Pb₂HgO₂BrCl (Cm) by DFT (r2SCAN) -> mean electron effective mass 0.61 m_e
AlTe (P-6m2) by r2SCAN+rVV10 -> mean electron effective mass 0.47 m_e
MnIn₂HfO₆ (R3) by r2SCAN+U -> mean electron effective mass 0.34 m_e
C₆H₁₄ClNO (P2₁) by r2SCAN+rVV10 -> mean electron effective mass 1.20 m_e
Cu6SnMoS8 (F-43m), +3.6% shear strain between [110] and [001] by hybrid DFT (HSE06) (remark: doubtful) -> mean electron effective mass 1.95 m_e
ordered In₀.₄Al₀.₆As (Imm2) by DFT (r2SCAN) -> mean electron effective mass 0.10 m_e
BaCuF₆ (P-1) by DFT (r2SCAN) -> mean electron effective mass 6.40 m_e
C₁₈H₂₀N₂O₄S₂ (P-1) by r2SCAN+rVV10 -> mean electron effective mass 3.00 m_e
Rb₃(B₁₂H₁₂)At (R-3m) by DFT (r2SCAN) -> mean electron effective mass 0.41 m_e
KAgCu₂Br₄ (I222) by DFT (LDA) -> mean electron effective mass 0.44 m_e
LiCN (Pnma), [001]–[010] shear strain: +2.4% by DFT (PBEsol) -> mean electron effective mass 1.35 m_e
Ho(OH)₂Cl (P2₁/m) by r2SCAN+rVV10 -> mean electron effective mass 0.99 m_e